Simulation summary

MACE-MPA-0 (machine-learned potential) predicts that Mo3 Ta2 (Fmmm) has a cell volume (Z = 4) of 334.3 Å³ and a volume per atom of 16.71 Å³. r²SCAN gives Al1 Rh5 Zn2 (I4/mmm) a cell volume (Z = 2) of 216.5 Å³. MACE-MPA-0 (machine-learned potential) gives Ge5 Si3 (R3m) a cell volume (hexagonal axes) of 532.9 Å³ and a number of formula units Z of 3. SCAN+rVV10 predicts that Pt1 Sn1 Zn1 (F-43m) has a cell volume of 226.8 Å³ and a number of formula units Z of 4. r2SCAN+rVV10 gives Sb1 Se4 Sn5 (I4/m) a cell volume of 542.6 Å³ and a number of atoms in the cell of 20. GGA-PBEsol gives Ge23 Mn1 N24 V72 (Fmm2) a cell volume (480 atoms) of 5525 Å³. r²SCAN predicts that Mg5 Nd1 Pd1 Pt2 (Amm2) has a cell volume (18 atoms) of 357.1 Å³. r²SCAN predicts that hexagonal UPt3 has a cell volume of 142.6 Å³, a number of atoms in the cell of 8 and a volume per atom of 17.83 Å³.